Crystal; Symmetry; Case; Method; Remark; Result
K3Tl2S4; C2/c; -; r2SCAN+rVV10; -; "energy above hull 68 meV/atom; cohesive energy 3.05 eV/atom; states at Fermi level 0.48 per eV per atom; unenhanced Sommerfeld coefficient 10.08 mJ/(mol K²); density 3.98 g/cm³; formation energy with spin-orbit coupling -0.842 eV/atom"
Bi3TcO7; P21; -; r2SCAN meta-GGA; -; "energy above hull 35 meV/atom; cohesive energy 4.38 eV/atom; states at Fermi level 0.21 per eV per atom; unenhanced Sommerfeld coefficient 5.5 mJ/(mol K²); density 8.78 g/cm³; formation energy with spin-orbit coupling -1.252 eV/atom"
Ba3In2O6; R-3c; -; r2SCAN, harmonic; -; "ratio of the lowest phonon gap's upper edge to its lower (1 if there is no gap) by r2SCAN 1; zero-point energy by r2SCAN 44.6 meV per atom; vibrational entropy at 298 K by r2SCAN 309 J/(mol K)"
MgTa2O6; P42/mnm; -; r2SCAN meta-GGA; -; "isochoric heat capacity (50 K) 23.4 J/(mol K); isochoric heat capacity (100 K) 62.1 J/(mol K); isochoric heat capacity (200 K) 129.6 J/(mol K); isochoric heat capacity (298 K) 166.5 J/(mol K); isochoric heat capacity (600 K) 206.1 J/(mol K); isochoric heat capacity (1000 K) 217.8 J/(mol K)"
BaIrP; Cmce; -; r2SCAN meta-GGA; -; "energy above hull 0.0 meV/atom; cohesive energy 5.29 eV/atom; states at Fermi level 0.34 per eV per atom; unenhanced Sommerfeld coefficient 2.43 mJ/(mol K²); density 8.05 g/cm³; formation energy with spin-orbit coupling -1.101 eV/atom"
PdAu3Zn8; P1; -; r2SCAN meta-GGA; -; "energy above hull 82 meV/atom; cohesive energy 2.36 eV/atom; states at Fermi level 0.25 per eV per atom; unenhanced Sommerfeld coefficient 7.2 mJ/(mol K²); density 10.55 g/cm³; formation energy with spin-orbit coupling -0.189 eV/atom"
Rb5Au2Te; I4/mcm; -; r2SCAN meta-GGA; -; "energy above hull 16 meV/atom; cohesive energy 2.21 eV/atom; states at Fermi level 0.62 per eV per atom; unenhanced Sommerfeld coefficient 11.76 mJ/(mol K²); density 4.62 g/cm³; formation energy with spin-orbit coupling -0.587 eV/atom"
Ti2WCu4Al(001) surface; P21/m; d_slab = 11.3 Å; PBEsol+DMFT; -; electronic heat capacity coefficient γ 21.984 mJ/(mol K²)
IrNi5; Cmmm; -; PBEsol+DMFT; -; electronic heat capacity coefficient γ 41.178 mJ/(mol K²)
LaCu3Ga2; P63/mmc; -; r2SCAN meta-GGA; -; "energy above hull 55 meV/atom; cohesive energy 3.90 eV/atom; states at Fermi level 0.43 per eV per atom; unenhanced Sommerfeld coefficient 6.06 mJ/(mol K²); density 7.46 g/cm³"
non-crystalline indium magnesium tin tungsten oxide (In0.37Mg0.27Sn0.19W0.17O1.715); -; -; r2SCAN+rVV10; a learned potential made the glass; "vibrational entropy at 300 K 2.44 k_B per atom; zero-point energy 68.1 meV/atom"
CaLa2Sb2; P4/mbm; -; r2SCAN+rVV10; -; "energy above hull 0.0 meV/atom; cohesive energy 4.52 eV/atom; states at Fermi level 0.30 per eV per atom; unenhanced Sommerfeld coefficient 3.55 mJ/(mol K²); density 5.79 g/cm³; formation energy with spin-orbit coupling -1.274 eV/atom"
PtNi6Cu; P4/mmm; -; PBEsol+DMFT; -; electronic heat capacity coefficient γ 107.20 mJ/(mol K²)
ZnBe2Te3; Cc; -; r2SCAN meta-GGA; -; "vibrational entropy (50 K) 24.0 J/(mol K); vibrational entropy (100 K) 68.4 J/(mol K); vibrational entropy (200 K) 136.8 J/(mol K); vibrational entropy (298 K) 186.6 J/(mol K); vibrational entropy (600 K) 283.8 J/(mol K); vibrational entropy (1000 K) 358.8 J/(mol K)"
Pd2GeSi; Pmn21; -; r2SCAN meta-GGA; -; "energy above hull 52 meV/atom; cohesive energy 4.65 eV/atom; states at Fermi level 0.25 per eV per atom; unenhanced Sommerfeld coefficient 2.36 mJ/(mol K²); density 8.43 g/cm³"
Ag3Zr3S8; R-3m; -; r2SCAN meta-GGA; -; "energy above hull 34 meV/atom; cohesive energy 4.69 eV/atom; states at Fermi level 0.37 per eV per atom; unenhanced Sommerfeld coefficient 12.0 mJ/(mol K²); density 4.54 g/cm³"